r2SCAN predicts that HfZr3O8 [P1] has a unit cell volume of 135.6 Å³ and a number of atoms in the cell of 12.
r2SCAN+rVV10 predicts that Cu2ScTe3 [C2/m] has a unit cell volume of 592.1 Å³ and a number of formula units Z of 4.
r2SCAN gives NdMnSiF [P4/nmm] a unit cell volume (Z = 2) of 139.0 Å³.
r2SCAN predicts that La2PdCu intermetallic [Amm2] has a unit cell volume (Z = 2) of 204.1 Å³.
PBE gives Mg2SiO4 [Fd-3m] a unit cell volume of 546.3 Å³ and a number of atoms in the cell of 56.
HSE06 gives CrSn3 intermetallic [I4/mmm] a unit cell volume of 387.1 Å³ and a number of formula units Z of 4.
r2SCAN predicts that sodium titanium oxide (NaTi5O8) [C2/m] has a unit cell volume of 628.3 Å³, a number of atoms in the cell of 56 and a volume per atom of 11.22 Å³.
PET-MAD-S 1.6 (machine-learned potential) gives LiTe2S [Cm] a unit cell volume of 213.4 Å³ and a number of formula units Z of 2.
r2SCAN gives manganese gallium carbide (Mn3GaC) [Pm-3m] a unit cell volume of 62.95 Å³, a number of formula units Z of 1 and a volume per atom of 12.59 Å³.
r2SCAN predicts that scandium cobalt phosphide (Sc2CoP) [Amm2] has a unit cell volume of 131.4 Å³ and a number of atoms in the cell of 8.
r2SCAN gives gamma-Be2(BO3)F a unit cell volume (hexagonal axes, 21 atoms) of 212.7 Å³.
PET-MAD-S 1.6 (machine-learned potential) gives sodium palladium hydride (Na2PdH6) [Fm-3m] a unit cell volume of 386.8 Å³ and a number of formula units Z of 4.